Computed values

Crystal & Space group & Case & Theory & Remark & Result \\
\hline
SnHgSe₂ & R3m, No. 160 & two-dimensional structure, N = 2 layers & SevenNet-0+D3(BJ) (machine-learned potential) & - & cleavage energy E_cl 0.4 J/m2 \\
CdNi₂AsO₆ & P1, No. 1 & - & r2SCAN+U & - & conduction-band density-of-states effective mass 15 m_e; electron effective density of states (Nc) at 300 K 1.5e+21 cm^-3; CB1–CB2 separation within the CBM spin channel 1.76 eV; effective hole mass 5.2 m_e; m_dh* 8.1 m_e; N_v at 300 K 5.8e+20 cm^-3 \\
Tl2Mn2CrS6 & C2/m & - & DFT-r2SCAN & - & site-projected magnetic moment of Mn 3.50 μB; site-projected magnetic moment of Cr 2.76 μB \\
K₂MoOCl₅ & Pnma, No. 62 & - & r2SCAN+U+rVV10 & - & modulus of rigidity (G) 10.0 GPa; modulus of elasticity in tension 25.5 GPa; Poisson's ratio 0.27; mass density 2.79 g/cm³; bulk modulus B 18.4 GPa; universal anisotropy index (5G_V/G_R + K_V/K_R − 6) 0.39 \\
La₂AgZn₃In₄ & P-4m2, No. 115 & - & DFT-r2SCAN & - & reflectivity (450 nm) 54 %; reflectivity (550 nm) 55 %; reflectivity (633 nm) 58 %; reflectivity (650 nm) 58 % \\
Sc₂SnTe₄ & C2/m, No. 12 & - & G0W0 with spin-orbit coupling & - & calculated bandgap 1.4 eV \\
Mg₃Zn₃As₄ & Cm, No. 8 & - & DFT-r2SCAN & - & m_e* 0.15 m_e \\
Ca2Ni3GaGe4 & P-4m2 & - & DFT-r2SCAN & metallic, and in good metals electrons carry most of the heat & B/G 2.47; longitudinal wave speed c_L 4.99 km/s; transverse speed of sound 2.56 km/s; v_m 2.86 km/s; T_Debye 333 K; κ_ph,min 0.86 W/(m·K) \\
Cs2Pt3US6 & Fmmm & - & r2SCAN+rVV10 and PBEsol+U & - & wavenumber of the most intense infrared band 261 cm-1; band strength A of the most intense IR absorption 443 km/mol; infrared intensity sum 1489 km/mol; maximum polar-mode LO frequency ω_LO 346 cm-1 \\
Ba₂SeS & R-3m, No. 166 & missing S atom (v_S) & DFT-HSE06 & further charges may be stable & E(2+/+) - E_VBM 1.67 eV; E_CBM - E(2+/+) 1.23 eV; E(+/0) - E_VBM 2.81 eV; E_CBM - E(+/0) 0.09 eV \\
Si₅O(PO₄)₆ & R-3, No. 148 & p-type transport & r2SCAN + spin-orbit coupling & The holes are so heavy that they may hop rather than move in bands, which the calculation assumes & thermopower at 300 K for a doping level of 1e+18 cm⁻³ 741 μV/K; thermopower at 300 K for a doping level of 1e+19 cm⁻³ 542 μV/K; thermopower at 300 K for a doping level of 1e+20 cm⁻³ 344 μV/K; thermopower at 300 K for a doping level of 1e+21 cm⁻³ 148 μV/K \\
CoSbS₃ & Pnma, No. 62 & 300 K & DFT-r2SCAN & - & force from third-order IFCs as % of that from second-order IFCs at classical thermal displacements 16; % of heat-carrying phonon scattering from 4ph processes 11; percentage contribution of tunneling to thermal conductivity 5 \\
SrCaZr₂O₆ & Imm2, No. 44 & same cell size and shape as SrCaTi₂O₆ & HSE03+SOC & - & lowest q = 0 optical phonon frequency ν_opt (minus sign if imaginary) -90.94 cm-1 \\
HfPdNiGa & F-43m, No. 216 & - & OFR2 & - & volume 15 Å³ per atom \\
BaCoNb₂O₈ & P-1, No. 2 & 300 K & r2SCAN+U & - & phonon thermal conductivity (κ_ph) 1.7 W/(m·K); lattice thermal conductivity without isotope scattering 1.7 W/(m·K); lattice thermal conductivity including grain-boundary scattering (100 nm grains) 1.5 W/(m·K); lattice thermal diffusivity α_L 0.80 mm²/s; volumetric heat capacity at constant volume 2.13 MJ/(m³ K); heat-capacity-weighted anharmonic linewidth-to-frequency ratio in percent 3.5 \\
V₆MnCo & P4/mmm, No. 123 & - & DFT-r2SCAN & - & E_f -0.1 eV/atom \\
CaZrGeO₅ & C2/c, No. 15 & - & DFT-r2SCAN & - & energy above the hull (EAH) 13 meV atom⁻¹; cohesion energy 6.21 eV/atom; mass density 4.40 g/cm³ \\
CuZn₂GaTe₄ & I-42m, No. 121 & - & r2SCAN+rVV10 & - & net magnetic moment μ 0.0 μ_B/atom \\
V2CoNiIr2Al2 & P-4m2 & - & DFT-r2SCAN & - & net magnetic moment μ 0.5 μ_B/atom \\
Ba₂SrCa₉ & P4/mmm, No. 123 & - & DFT-r2SCAN & - & electric field gradient V_zz at Ba 0.18 ×10²¹ V/m²; EFG asymmetry parameter η at the Ba site 0.00; modulus of the barium nuclear quadrupole coupling e²Qq/h 1.04 MHz; position of the highest-frequency peak in the barium NQR spectrum 0.518 MHz; electric field gradient V_zz at Sr -0.31 ×10²¹ V/m²; EFG asymmetry parameter η at the Sr site 0.00 \\
fergusonite YNbO4 & C2/c & Y vacancy & r2SCAN with HSE06 band edges & further charges may be stable & emission linewidth at 300 K for electron capture by the 0 charge state 0.82 eV \\
Sc₂PBi & P6₃/mmc, No. 194 & - & DFT-PBEsol & - & lowest q = 0 optical phonon frequency ν_opt (minus sign if imaginary) 51.74 cm-1 \\
ScNi5 & F-43m & - & DFT-r2SCAN & - & L* 84; a* value 0.00; CIELAB b* 8; chroma in the CIE L*a*b* colour space 8 \\
amorphous Al₂O₃-SiO₂-Y₂O₃ (42.9 mol% Al₂O₃ and 7.5 mol% Y₂O₃, balance SiO₂) & - & - & r2SCAN+rVV10 & a learned potential made the glass & ρ 3.069 g/cm³; modulus of elasticity in tension 107.973 GPa; mean number of nearest neighbours around a cation 4.496; average bond length 1.830 angstrom; formation energy -3.186 eV/atom \\